Calculations on B_C in Al₄CO₄ (Cmc2₁) with r²SCAN with HSE06 band edges (remark: further charges may be stable) yield a spectral width of the emission at T = 300 K (h⁺ capture, initial q = -1) of 0.66 eV.

With r2SCAN meta-GGA, we obtain for Hf4SnSb7 (Pm) an electronic DOS at the Fermi energy of 0.27 per eV per atom.

With HSE06 + spin-orbit coupling, we obtain for holes in Ca2Al2O5 (Ima2) a S (600 K, doping 1e+18 cm⁻³) of 654 μV/K, a S (600 K, doping 1e+19 cm⁻³) of 456 μV/K, a S (600 K, doping 1e+20 cm⁻³) of 258 μV/K and a S (600 K, doping 1e+21 cm⁻³) of 81 μV/K.

With r²SCAN+rVV10, we obtain for VSbSe₃ (Pnma) (temperature: 600 K) an ω at 50% κph accumulation of 36 cm⁻¹ and an ω at 90% κph accumulation of 104 cm⁻¹.

With r2SCAN meta-GGA, we obtain for Fe₂ScB₂C (I4/mmm) a free-carrier plasma energy without interband screening of 3.49 eV, a lowest bare plasma energy over all polarisations of 2.34 eV, a lowest plasmon energy ħω_pl of 20.34 eV, a −ε1/ε2 at 633 nm of 0.08, a solar absorptivity of the opaque material of 42 % and a visible transmittance T_vis at a film thickness of 10 nm of 24 %.

Calculations on LiCo3C (Pm-3m) with RPA@PBEsol (remark: doubtful: it includes the strain energy of another functional's geometry) yield a ΔHf of 0.15 eV/atom.

Calculations on Cu₇Y₄O₁₆ (P-1) with HSE06 hybrid DFT yield a computed band gap of 1.08 eV.

Calculations on TiSrBaO₄ (I4mm) with r²SCAN shifted to the HSE06 gap yield a n∞ of 2.08, an ε∞ of 4.35, a refractive index at 589 nm of 2.15, a long-wavelength Δn of 0.045, an optical birefringence at 589 nm of 0.047 and an Abbe no. of 24.

With r2SCAN meta-GGA, we obtain for Pt₃Mg₂Si (R-3m) a ΔHf of -0.87 eV/atom.

Calculations on InGeAlTe₃ (P3m1) with r2SCAN meta-GGA yield a cell volume per atom of 28.2 Å³ per atom.

Calculations on Sc2AlN3 (P-3m1) (-0.5% biaxial strain in the (0001) plane) with r2SCAN meta-GGA yield a perpendicular strain ε⊥ along the (0001) normal of 0.184 %.

Calculations on GaCo₂Hf₂ (Immm) with r2SCAN meta-GGA yield a hyperbolic bandwidth of 0.00 eV and a mean imaginary dielectric constant ε₂ due to interband transitions at wavelengths of 800 to 2500 nm of 38.

With r²SCAN+rVV10, we obtain for La₂Pb₄O₇ (P-1) an energy cost of exfoliation per unit area (ΔE_exf) of 20.3 meV/Å², an exfoliation energy E_exf of 41 meV/atom, a single-layer ionisation potential of 5.03 eV and an E_vac − E_CBM (monolayer) of 2.00 eV.

Calculations on the NiNdGe(101) surface (Pnma) with r2SCAN meta-GGA yield a CH₄ adsorption energy ΔE_ads in the molecular state from r2SCAN of -0.20 eV.

With r²SCAN+U, we obtain for Co₂CdF₆ (P-31m) an rms vibrational amplitude of cadmium along a single axis at T = 298 K of 0.087 Å, an rms vibrational amplitude of cobalt along a single axis at T = 298 K of 0.091 Å and an rms vibrational amplitude of fluorine along a single axis at T = 298 K of 0.114 Å.

With r²SCAN+rVV10, we obtain for Bi₂PdCa (Cmcm) a 44 component of the elastic stiffness tensor in Voigt notation of 4.8 GPa, a 55 component of the elastic stiffness tensor in Voigt notation of 16.4 GPa and a 66 component of the elastic stiffness tensor in Voigt notation of 23.0 GPa.